Computed values

Calculations on GaNb2Sb3 in P-4m2, no. 115 with AM05 (remark: doubtful: it includes the strain energy of another functional's geometry) yield a ΔH_f of -0.32 eV atom⁻¹.

With r2SCAN, we obtain for Ga3Ir4Fe in P4/mmm, no. 123 a Fe local moment of 3.39 Bohr magnetons and an Ir local moment of 0.30 Bohr magnetons.

Calculations on electrons in BaLiPO4 in P31c, no. 159 with r²SCAN with spin–orbit coupling yield a thermoelectric power (TEP) at 300 K with doping of 1e+18 per cubic centimetre of -423 μV/K, a thermoelectric power (TEP) at 300 K with doping of 1e+19 per cubic centimetre of -231 μV/K and a thermoelectric power (TEP) at 300 K with doping of 1e+20 per cubic centimetre of -78 μV/K.

With MACE-MPA-0 (machine-learned potential), we obtain for MgCu2SiSeTe3 in Cm a softest optical mode frequency at q = 0 (negative if unstable) of 51.48 1/cm.

Calculations on AlBN2 in Pmc21, no. 26 with PET-OMAD-S (machine-learned potential) yield a volume per atom of 8.0 Å³/atom.

Calculations on Y2GeBr2 in P-3m1, no. 164 with MS0 yield a calculated lowest direct bandgap of 0.634 eV.

With r2SCAN, we obtain for Sn4NiMn in P4/mmm, no. 123 (remark: not the ground state) a ΔH_f of 0.02 eV atom⁻¹.

With r²SCAN+rVV10, we obtain for Nb4MnTe8 in P63/mmc, no. 194 an absolute value of the spin moment μ_S at the Mn site (SOC included) of 4.15 Bohr magnetons.